Computed values

Formula & Space group & Functional & Result \\
\hline
As4 Ca3 Mg2 Ni2 & P-3m1 & DFT-r2SCAN & partial DOS of Ca 3d states at EF per eV and Ca atom 0.13; partial DOS of Ni 3d states at EF per eV and Ni atom 1.17; partial DOS of As 4s states at EF per eV and As atom 0.008; partial DOS of As 4p states at EF per eV and As atom 0.27 \\
Ag2Au2In & C2/m & DFT-r2SCAN & partial DOS of Ag 4d states at EF per eV and Ag atom 0.041; partial DOS of Au 5d states at EF per eV and Au atom 0.073; partial DOS of In 5s states at EF per eV and In atom 0.14; partial DOS of In 5p states at EF per eV and In atom 0.40 \\
Ag1 Ga4 Sc5 & P4/mmm & DFT-r2SCAN & partial DOS of Sc 3d states at EF per eV and Sc atom 0.91; partial DOS of Ag 4d states at EF per eV and Ag atom 0.15; partial DOS of Ga 4s states at EF per eV and Ga atom 0.029; partial DOS of Ga 4p states at EF per eV and Ga atom 0.19 \\
Ir7 Si6 Y4 & Im-3m & DFT-r2SCAN & partial DOS of Y 4d states at EF per eV and Y atom 0.47; partial DOS of Ir 5d states at EF per eV and Ir atom 0.29; partial DOS of Si 3p states at EF per eV and Si atom 0.23 \\
Co2 La1 P2 & P4/nmm & DFT-r2SCAN & partial DOS of La 5d states at EF per eV and La atom 0.44; partial DOS of La 4f states at EF per eV and La atom 0.081; partial DOS of Co 3d states at EF per eV and Co atom 0.65; partial DOS of P 3p states at EF per eV and P atom 0.22 \\
Ir1 Mg2 Sb1 & P6_3/mmc & DFT-r2SCAN & partial DOS of Ir 5d states at EF per eV and Ir atom 0.24; partial DOS of Sb 5s states at EF per eV and Sb atom 0.018; partial DOS of Sb 5p states at EF per eV and Sb atom 0.30 \\
L12 MnPt3 & Pm-3m & DFT-r2SCAN & partial DOS of Mn 3d states at EF per eV and Mn atom 0.20; partial DOS of Pt 5d states at EF per eV and Pt atom 0.78 \\
Ba1 Ce2 Se3 & P-3m1 & r²SCAN+rVV10 & partial DOS of Ba 5d states at EF per eV and Ba atom 0.56; partial DOS of Ce 5d states at EF per eV and Ce atom 0.73; partial DOS of Ce 4f states at EF per eV and Ce atom 0.78; partial DOS of Se 4p states at EF per eV and Se atom 0.035 \\
As1 La6 Mg23 & Fm-3m & DFT-r2SCAN & partial DOS of La 5d states at EF per eV and La atom 1.59; partial DOS of La 4f states at EF per eV and La atom 0.10; partial DOS of As 4s states at EF per eV and As atom 0.009; partial DOS of As 4p states at EF per eV and As atom 0.053 \\
P1 Se1 Y2 & I4_1/amd & DFT-r2SCAN & partial DOS of Y 4d states at EF per eV and Y atom 0.53; partial DOS of P 3p states at EF per eV and P atom 0.074; partial DOS of Se 4p states at EF per eV and Se atom 0.061 \\
Ge5 Te6 & R-3m & r²SCAN+rVV10 & partial DOS of Ge 4s states at EF per eV and Ge atom 0.24; partial DOS of Ge 4p states at EF per eV and Ge atom 0.088; partial DOS of Te 5s states at EF per eV and Te atom 0.009; partial DOS of Te 5p states at EF per eV and Te atom 0.61 \\
Pd1 Rh1 Y2 & Pmc2_1 & DFT-r2SCAN & partial DOS of Y 4d states at EF per eV and Y atom 0.67; partial DOS of Rh 4d states at EF per eV and Rh atom 0.29; partial DOS of Pd 4d states at EF per eV and Pd atom 0.095 \\
Mo2Fe6P3 & Pmmn & DFT-r2SCAN & partial DOS of Mo 4d states at EF per eV and Mo atom 0.83; partial DOS of Fe 3d states at EF per eV and Fe atom 0.62; partial DOS of P 3p states at EF per eV and P atom 0.11 \\
Al1 Au4 Ba1 Ga2 & R-3m & DFT-r2SCAN & partial DOS of Ba 5d states at EF per eV and Ba atom 0.45; partial DOS of Au 5d states at EF per eV and Au atom 0.072; partial DOS of Ga 4s states at EF per eV and Ga atom 0.087; partial DOS of Ga 4p states at EF per eV and Ga atom 0.30; partial DOS of Al 3p states at EF per eV and Al atom 0.26 \\
Ag1 La2 Mg3 & Pmm2 & DFT-r2SCAN & partial DOS of La 5d states at EF per eV and La atom 1.20; partial DOS of La 4f states at EF per eV and La atom 0.14; partial DOS of Ag 4d states at EF per eV and Ag atom 0.040 \\
Cd1 H1 Zr3 & Pm-3m & DFT-r2SCAN & partial DOS of Zr 4d states at EF per eV and Zr atom 0.60; partial DOS of Cd 4d states at EF per eV and Cd atom 0.014; partial DOS of H 1s states at EF per eV and H atom 0.007 \\
Au3 Pd12 Ti1 & P4/mmm & DFT-r2SCAN & partial DOS of Ti 3d states at EF per eV and Ti atom 0.64; partial DOS of Pd 4d states at EF per eV and Pd atom 1.07; partial DOS of Au 5d states at EF per eV and Au atom 0.22 \\
Ca3 Ge3 Ir1 & Cmcm & DFT-r2SCAN & partial DOS of Ca 3d states at EF per eV and Ca atom 0.28; partial DOS of Ir 5d states at EF per eV and Ir atom 0.66; partial DOS of Ge 4s states at EF per eV and Ge atom 0.014; partial DOS of Ge 4p states at EF per eV and Ge atom 0.39 \\
V2MnAl & Immm & DFT-r2SCAN & partial DOS of V 3d states at EF per eV and V atom 1.12; partial DOS of Mn 3d states at EF per eV and Mn atom 0.47; partial DOS of Al 3p states at EF per eV and Al atom 0.24 \\
Mn2 Ni9 Sc1 & P4/mmm & DFT-r2SCAN & partial DOS of Sc 3d states at EF per eV and Sc atom 0.26; partial DOS of Mn 3d states at EF per eV and Mn atom 0.30; partial DOS of Ni 3d states at EF per eV and Ni atom 0.52 \\
Ir3 Rh2 V3 & Immm & DFT-r2SCAN & partial DOS of V 3d states at EF per eV and V atom 1.01; partial DOS of Rh 4d states at EF per eV and Rh atom 0.47; partial DOS of Ir 5d states at EF per eV and Ir atom 0.49 \\
La1 Mg4 Rh2 & P4_2/mnm & DFT-r2SCAN & partial DOS of La 5d states at EF per eV and La atom 0.53; partial DOS of La 4f states at EF per eV and La atom 0.062; partial DOS of Rh 4d states at EF per eV and Rh atom 0.24 \\
TmOs2Si2 & I4/mmm & DFT-r2SCAN & partial DOS of Tm 5d states at EF per eV and Tm atom 0.58; partial DOS of Os 5d states at EF per eV and Os atom 0.71; partial DOS of Si 3p states at EF per eV and Si atom 0.15 \\
Au2 Ca1 Mg9 & I4_1/amd & DFT-r2SCAN & partial DOS of Ca 3d states at EF per eV and Ca atom 0.91; partial DOS of Au 5d states at EF per eV and Au atom 0.040 \\